Crystal; Space group; System; Method; Remark; Result
Zn18Ga3Al20As19S20; Cm; -; r2SCANh; -; computed band gap 0.93 eV
VWB2; Amm2; -; r2SCAN; -; computed E_gap with SO coupling 0.00 eV
PtCu3; Pm-3m; +3% strain along [110], no Poisson relaxation; LDA (VWN); -; D(E) averaged from about 0.2 eV below to about 0.2 eV above E_F 0.457 states/eV per atom
La2NiCuZn4; Amm2; -; r2SCAN; -; "reflectivity (450 nm) 57 %; reflectivity (550 nm) 61 %; reflectivity (633 nm) 59 %; reflectivity (650 nm) 59 %"
La3Ge5; P-62c; -; r2SCAN; -; "plasma frequency ω_p 2.54 eV; rms Fermi velocity ⟨v_F²⟩^(1/2) 5.10 ×10⁵ m/s; ρ_0λ product 40.4 ×10⁻¹⁶ Ω m²; smallest principal plasma frequency 1.30 eV; maximum Drude plasma frequency 2.97 eV; electrical resistivity times electron mean free path (ρ·λ) for transport along the best axis 30.3 ×10⁻¹⁶ Ω m²"
Cs2SrZnBr6; Fm-3m; -; r2SCAN+rVV10; -; electron band mass 0.34 m0
RbSnVCl6; P312; -; r2SCAN+U+rVV10; -; "electric field gradient (EFG) V_zz at rubidium nuclei -1.74 ×10²¹ V/m²; Rb quadrupolar asymmetry parameter η_Q 0.00; abs(C_Q) for Rb 5.63 MHz; position of the highest-frequency peak in the rubidium NQR spectrum 2.82 MHz; electric field gradient (EFG) V_zz at tin nuclei 3.48 ×10²¹ V/m²; Sn quadrupolar asymmetry parameter η_Q 0.00"
Rb4BeO3; P-1; -; r2SCAN; -; "second-order elastic constant C45 0.2 GPa; second-order elastic constant C46 -0.6 GPa; second-order elastic constant C56 2.3 GPa"
SrMgHfPt2(100); I-4m2; 4.3 Å thick film; r2SCAN; -; specific surface energy 1.16 J/m²
P42/mnm SnO2(110) covered by F-43m AlSb(110); -; -; r2SCAN+rVV10; -; "work of separation W_sep 1.27 J/m²; shortest nearest-neighbour distance across the interface 1.78 angstrom; interfacial dipole -1.47 eV"
(SCl3)(AsF6); P212121; -; r2SCAN+rVV10; -; splitting of the top two valence bands 0.00 eV
SrAgSF; P4/nmm; S antisite on the F site (SF), under the most favorable growth conditions for the defect; r2SCAN with HSE06 band edges; "further charges may be stable; The perfect crystal gains by a distortion that a defect or a carrier set off in another calculation, so it is probably unstable at 0 K, and these numbers are for the undistorted form"; "charge-state +1 formation energy (E_F at the VB maximum) 1.74 eV; charge-state -1 formation energy (E_F at the VB maximum) 3.60 eV"
Pd5AlSb; P4/mmm; -; r2SCAN; -; "Sb 5p electron count per atom (filled states) 3.3; occupied Sb 5p band center relative to the Fermi level -4.12 eV"
Sn2(OH)2Cl6·5H2O; C2/c; -; r2SCAN+rVV10 shifted to the HSE06 gap; -; "threshold energy for direct absorption of 1 per micrometer 5.01 eV; computed optical absorption onset relative to E_g 0.05 eV; threshold energy for direct absorption of 10 per micrometer 5.56 eV; linear absorption coefficient (direct transitions, 589 nm) 0.00 per μm; η_max of an ideal 0.5 μm thick solar cell (direct transitions only) 0.0 %"
P4/mmm TiAl(001) covered by P4/mmm FePd(001); -; -; r2SCAN+rVV10; -; "work of separation W_sep 5.39 J/m²; shortest nearest-neighbour distance across the interface 2.59 angstrom; ΔΦ (FePd relative to TiAl) -0.41 eV"
lithium ditungstate (Li2W2O7); P-1; hole carriers; HSE06+SOC; The holes are so heavy that they may hop rather than move in bands, which the calculation assumes; "S at carrier concentration 1e+18 cm⁻³ and T = 900 K 837 μV/K; S at carrier concentration 1e+19 cm⁻³ and T = 900 K 639 μV/K; S at carrier concentration 1e+20 cm⁻³ and T = 900 K 440 μV/K; S at carrier concentration 1e+21 cm⁻³ and T = 900 K 242 μV/K"
BaLaAuTe3; P21/m; -; HSE06; -; computed band gap 1.02 eV
La3Re2O9; P-1; -; r2SCAN; -; "second-order elastic constant C24 -8.7 GPa; second-order elastic constant C25 1.0 GPa; second-order elastic constant C26 -3.3 GPa; second-order elastic constant C34 5.5 GPa; second-order elastic constant C35 8.2 GPa; second-order elastic constant C36 0.3 GPa"
TlFeP3O9; P1; -; r2SCAN+U; -; "electric field gradient (EFG) V_zz at thallium nuclei -10.5 ×10²¹ V/m²; Tl quadrupolar asymmetry parameter η_Q 0.12; electric field gradient (EFG) V_zz at iron nuclei 19.5 ×10²¹ V/m²; Fe quadrupolar asymmetry parameter η_Q 0.43"
BaTiN2; P4/nmm; -; r2SCAN; -; electron band mass 0.33 m0
Pd2Te3(11-20); R-3m; 8.2 Å thick film; r2SCAN; -; D(E) averaged from about 0.2 eV below to about 0.2 eV above E_F 0.470 states/eV per atom
Ba2SrIrO6; C2/m; -; r2SCAN; -; "vibrational contribution to the free energy at 50 K 52 meV atom⁻¹; vibrational contribution to the free energy at 100 K 49 meV atom⁻¹; vibrational contribution to the free energy at 200 K 33 meV atom⁻¹; vibrational contribution to the free energy at 298 K 9 meV atom⁻¹; vibrational contribution to the free energy at 600 K -102 meV atom⁻¹; vibrational contribution to the free energy at 1000 K -307 meV atom⁻¹"
TiNb3B4; Pmm2; substitutional C on the B site (CB) (site 4 of 4), 1 out of 16; PBEsol; -; ΔE_sub 0.81 eV
Ca2GeSiN4; I-4; substitutional vanadium on the Ge site; HSE06; -; "trap level E_t − E_v (+1/0) 2.50 eV; trap depth E_c − E_t (+1/0) 2.51 eV; trap level E_t − E_v (0/−1) 3.15 eV; trap depth E_c − E_t (0/−1) 1.85 eV; trap level E_t − E_v (−1/−2) 4.53 eV; trap depth E_c − E_t (−1/−2) 0.48 eV"